Calculated properties

[DFT-r2SCAN] KZr5N6 (P-3m1): cell volume V (12 atoms) = 157.4 Å³
[DFT-r2SCAN] hexagonal Ni3Ge2 (P-6m2, No. 187): volume of the conventional unit cell = 63.80 Å³, number of atoms in the cell = 5, volume per atom = 12.76 Å³